{"compound": "AcHI2", "space_group": "R3m", "method": "hybrid DFT (HSE06)", "calculated smallest direct band-gap energy E_g,dir [eV]": 4.37, "calculated E_g^SOC [eV]": 4.21, "calculated min. direct gap (incl. SOC) [eV]": 4.21}
{"compound": "Pt2HfO6", "space_group": "Cmmm", "method": "hybrid DFT (HSE06)", "calculated smallest direct band-gap energy E_g,dir [eV]": 1.91}
{"compound": "MnGa2Cl8", "space_group": "Pc", "method": "hybrid DFT (HSE06)", "calculated smallest direct band-gap energy E_g,dir [eV]": 5.18}
{"compound": "YBeBO4", "space_group": "I-4", "method": "DFT (r2SCAN)", "calculated smallest direct band-gap energy E_g,dir [eV]": 6.43}